crystal	symmetry	functional	result
AlInZr4	P-6m2	TM	unit cell volume 127.0 Å³; number of atoms in the cell 6; volume per atom 21.16 Å³
HfZrO4	I4_1/a	GGA-PBEsol	unit cell volume (24 atoms) 262.7 Å³
CoSe2	C2/m	r²SCAN	unit cell volume 308.4 Å³; number of atoms in the cell 18
GaBi3	Pm-3m	r²SCAN	unit cell volume (4 atoms) 116.6 Å³
Fe2CrTe4	C2/m	GGA-PBEsol	unit cell volume (14 atoms) 274.0 Å³; volume per atom 19.57 Å³
BiSbTe2S	R3m	rev-vdW-DF2	unit cell volume (hexagonal axes, Z = 3) 462.8 Å³
Cu3KRb2AsP	R3m	HSE	unit cell volume (hexagonal axes, Z = 3) 642.1 Å³
GaCuCsF6	Imma	r2SCAN+U	unit cell volume 545.0 Å³; number of atoms in the cell 36